Simulation summary

We ran r2SCAN+rVV10 on RbTl₂Br₄ in #10 and found that its occupied Br 4p band centre relative to the VBM is -2.13 eV.

We ran r2SCAN+rVV10 on CsBiIn₂I₆ in #146 and found that its occupied In 5s band centre relative to the VBM is -3.31 eV, its 5p-projected electron count per In site in the occupied bands is 1.1, its 5p-projected electron count per I site in the occupied bands is 5.3 and its occupied I 5p band centre relative to the VBM is -2.55 eV.

We ran r2SCAN+rVV10 on GaAtCl in #12 and found that its occupied Cl 3p band centre relative to the VBM is -2.58 eV.

When CsH₂SI in #51 is calculated with r2SCAN+rVV10, the occupied I 5p band centre relative to the VBM is -0.45 eV.

We ran r2SCAN+rVV10 on Cs₄CuP₂Cl₁₂ in #12 and found that its occupied Cl 3p band centre relative to the VBM is -2.71 eV.

When KLi₂UBr₆ in #15 is calculated with r2SCAN+U, the occupied Br 4p band centre relative to the VBM is -3.27 eV.

We ran r2SCAN+rVV10 on Sn4TeS3 in Pmn21 and found that its occupied Te 5p band centre relative to the VBM is -3.13 eV, its 3p-projected electron count per S site in the occupied bands is 4.6 and its occupied S 3p band centre relative to the VBM is -3.57 eV.

We ran r2SCAN+U+rVV10 on MnPuCl₆ in #12 and found that its occupied Cl 3p band centre relative to the VBM is -2.20 eV.

When Cu2MnSnTe2S2 in C2 is calculated with r²SCAN, the occupied S 3p band centre relative to the VBM is -4.18 eV.

When LiSn2IBr4 in C2/m is calculated with r2SCAN+rVV10, the occupied Br 4p band centre relative to the VBM is -2.55 eV.

When CsUBr₅ in #15 is calculated with r2SCAN+U, the occupied Br 4p band centre relative to the VBM is -1.68 eV.

When Tl₃CuMn₂Cl₈ in #164 is calculated with r2SCAN+U+rVV10, the occupied Mn 3d band centre relative to the VBM is -4.21 eV, the 3p-projected electron count per Cl site in the occupied bands is 5.6 and the occupied Cl 3p band centre relative to the VBM is -3.88 eV.

We ran r2SCAN+rVV10 on AgAuAl₂Te₄ in #82 and found that its occupied Te 5s band centre relative to the VBM is -11.64 eV, its 5p-projected electron count per Te site in the occupied bands is 4.5 and its occupied Te 5p band centre relative to the VBM is -3.05 eV.

We ran r2SCAN+rVV10 on ordered Sb₂Se₀.₇₅S₂.₂₅ in #2 and found that its occupied S 3p band centre relative to the VBM is -2.67 eV.

When ordered AlSI₀.₅Br₀.₅ in #8 is calculated with r2SCAN+rVV10, the occupied Br 4p band centre relative to the VBM is -2.77 eV.

When K₂Bi₈S₁₃ in #12 is calculated with r2SCAN+rVV10, the occupied S 3p band centre relative to the VBM is -2.01 eV.